{"formula": "Hg4S3Te", "sg": "Pm", "xc": "DFT (PBEsol)", "minimum optical phonon frequency ω_min at the Γ point (imaginary modes negative) [1/cm]": 10.31}